According to DFT (r2SCAN), Mo2CaSrO8 [I-4m2, #119] has a vibrational entropy S_vib at T = 50 K of 28 J/(mol K), a vibrational entropy S_vib at T = 100 K of 89 J/(mol K), a vibrational entropy S_vib at T = 200 K of 200 J/(mol K), a vibrational entropy S_vib at T = 298 K of 286 J/(mol K), a vibrational entropy S_vib at T = 600 K of 462 J/(mol K) and a vibrational entropy S_vib at T = 1000 K of 607 J/(mol K).
According to DFT (r2SCAN), IrNbSi [Pnma, #62] has a vibrational entropy S_vib at T = 50 K of 5.1 J/(mol K), a vibrational entropy S_vib at T = 100 K of 22.5 J/(mol K), a vibrational entropy S_vib at T = 200 K of 55.8 J/(mol K), a vibrational entropy S_vib at T = 298 K of 80.7 J/(mol K), a vibrational entropy S_vib at T = 600 K of 129.6 J/(mol K) and a vibrational entropy S_vib at T = 1000 K of 167.1 J/(mol K).
At the r²SCAN+rVV10 level, Sr5Si2P6 [Pbam, #55] shows a vibrational entropy S_vib at T = 50 K of 35 J/(mol K), a vibrational entropy S_vib at T = 100 K of 122 J/(mol K), a vibrational entropy S_vib at T = 200 K of 278 J/(mol K), a vibrational entropy S_vib at T = 298 K of 391 J/(mol K), a vibrational entropy S_vib at T = 600 K of 606 J/(mol K) and a vibrational entropy S_vib at T = 1000 K of 770 J/(mol K).
At the DFT (r2SCAN) level, HfLa2O5 [C2/c, #15] shows a vibrational entropy S_vib at T = 50 K of 16.0 J/(mol K), a vibrational entropy S_vib at T = 100 K of 55.2 J/(mol K), a vibrational entropy S_vib at T = 200 K of 131.2 J/(mol K), a vibrational entropy S_vib at T = 298 K of 192.0 J/(mol K), a vibrational entropy S_vib at T = 600 K of 316.8 J/(mol K) and a vibrational entropy S_vib at T = 1000 K of 416.0 J/(mol K).
At the DFT (r2SCAN) level, PtRu2O6 [P-3m1] shows a vibrational entropy S_vib at T = 50 K of 6.3 J/(mol K), a vibrational entropy S_vib at T = 100 K of 27.9 J/(mol K), a vibrational entropy S_vib at T = 200 K of 84.6 J/(mol K), a vibrational entropy S_vib at T = 298 K of 140.4 J/(mol K), a vibrational entropy S_vib at T = 600 K of 270.0 J/(mol K) and a vibrational entropy S_vib at T = 1000 K of 378.0 J/(mol K).
At the DFT (r2SCAN) level, Sc2OSe2 [C2/m] shows a vibrational entropy S_vib at T = 50 K of 11.5 J/(mol K), a vibrational entropy S_vib at T = 100 K of 43.0 J/(mol K), a vibrational entropy S_vib at T = 200 K of 100.5 J/(mol K), a vibrational entropy S_vib at T = 298 K of 142.0 J/(mol K), a vibrational entropy S_vib at T = 600 K of 223.5 J/(mol K) and a vibrational entropy S_vib at T = 1000 K of 286.0 J/(mol K).
According to DFT (r2SCAN), CaZnGe2O6 [C2/c] has a vibrational entropy S_vib at T = 50 K of 13 J/(mol K), a vibrational entropy S_vib at T = 100 K of 50 J/(mol K), a vibrational entropy S_vib at T = 200 K of 129 J/(mol K), a vibrational entropy S_vib at T = 298 K of 195 J/(mol K), a vibrational entropy S_vib at T = 600 K of 342 J/(mol K) and a vibrational entropy S_vib at T = 1000 K of 462 J/(mol K).
At the DFT (r2SCAN) level, Pb4Zr3TiO12 [P1] shows a vibrational entropy S_vib at T = 50 K of 78 J/(mol K), a vibrational entropy S_vib at T = 100 K of 190 J/(mol K), a vibrational entropy S_vib at T = 200 K of 388 J/(mol K), a vibrational entropy S_vib at T = 298 K of 542 J/(mol K), a vibrational entropy S_vib at T = 600 K of 856 J/(mol K) and a vibrational entropy S_vib at T = 1000 K of 1102 J/(mol K).
At the r²SCAN+rVV10 level, claudetite II (diarsenic trioxide) (As2O3) [P21/c, #14] shows a vibrational entropy S_vib at T = 50 K of 18.0 J/(mol K), a vibrational entropy S_vib at T = 100 K of 41.5 J/(mol K), a vibrational entropy S_vib at T = 200 K of 83.5 J/(mol K), a vibrational entropy S_vib at T = 298 K of 117.5 J/(mol K), a vibrational entropy S_vib at T = 600 K of 191.5 J/(mol K) and a vibrational entropy S_vib at T = 1000 K of 252.0 J/(mol K). As measured, it has a standard entropy of 234 J/(mol K) for As4O6 (monoclinic, 298 K).
According to r²SCAN+rVV10, digallium tritelluride (Ga2Te3) [Imm2, #44] has a vibrational entropy S_vib at T = 50 K of 40.5 J/(mol K), a vibrational entropy S_vib at T = 100 K of 93.0 J/(mol K), a vibrational entropy S_vib at T = 200 K of 166.0 J/(mol K), a vibrational entropy S_vib at T = 298 K of 212.5 J/(mol K), a vibrational entropy S_vib at T = 600 K of 298.0 J/(mol K) and a vibrational entropy S_vib at T = 1000 K of 361.5 J/(mol K). Experimentally, Ga2Te3 (F-43m) has a standard entropy of 222.59 J/(mol K) (298 K).
At the r²SCAN+rVV10 level, In2BaSe2S2 [Cccm, #66] shows a vibrational entropy S_vib at T = 50 K of 44.8 J/(mol K), a vibrational entropy S_vib at T = 100 K of 109.2 J/(mol K), a vibrational entropy S_vib at T = 200 K of 205.8 J/(mol K), a vibrational entropy S_vib at T = 298 K of 269.5 J/(mol K), a vibrational entropy S_vib at T = 600 K of 387.8 J/(mol K) and a vibrational entropy S_vib at T = 1000 K of 476.7 J/(mol K).
At the r²SCAN+rVV10 level, BaAgAs [P63/mmc] shows a vibrational entropy S_vib at T = 50 K of 22.5 J/(mol K), a vibrational entropy S_vib at T = 100 K of 58.2 J/(mol K), a vibrational entropy S_vib at T = 200 K of 104.7 J/(mol K), a vibrational entropy S_vib at T = 298 K of 133.5 J/(mol K), a vibrational entropy S_vib at T = 600 K of 185.1 J/(mol K) and a vibrational entropy S_vib at T = 1000 K of 223.2 J/(mol K).